Within vdW-DF3-opt2, AlB2-type LuB2 (P6/mmm) is found to have a unit cell volume of 33.06 Å³, a number of atoms in the cell of 3 and a volume per atom of 11.02 Å³. Mg2Ti3O8 (P63mc) was studied in r2SCAN+U, where its unit-cell volume equals 284.2 Å³, its number of atoms in the cell equals 26 and its volume per atom equals 10.93 Å³. HfGeO4 (I41/a) was studied in DFT (r2SCAN), where its unit cell volume equals 247.9 Å³ and its number of atoms in the cell equals 24. Within DFT (r2SCAN), In4NSb3 (R3m) is found to have a volume of the conventional unit cell (hexagonal axes) of 720.6 Å³ and a number of atoms in the cell of 24. Nb4O5 (I4/m) was studied in DFT-PBEsol, where its unit cell volume equals 193.2 Å³ and its number of formula units Z equals 2. Within DFT (r2SCAN), MnRhPdZn (F-43m) is found to have a volume of the conventional unit cell (16 atoms) of 223.4 Å³. Heusler Mn2VAl was studied in revPBE+D3, where its cell volume (16 atoms) equals 187.8 Å³ and its volume per atom equals 11.74 Å³. Cs2MgH4 (I4/mmm) was studied in hybrid DFT (HSE06), where its unit cell volume (14 atoms) equals 277.1 Å³ and its volume per atom equals 19.79 Å³. Within DFT (r2SCAN), Hf3ZrTi2N6 (C2/m) is found to have a unit cell volume of 264.8 Å³ and a number of formula units Z of 2. Mn2WGa (Fm-3m) was studied in r2SCAN+rVV10, where its unit cell volume (16 atoms) equals 224.6 Å³. Within AM05, Ba2Ag4InSi3 (P-4m2) is found to have a volume of the conventional unit cell of 224.3 Å³ and a number of atoms in the cell of 10. Within DFT (r2SCAN), HgMg4Se2Te3 (R3m) is found to have a volume of the conventional unit cell (hexagonal axes) of 931.4 Å³ and a number of formula units Z of 3.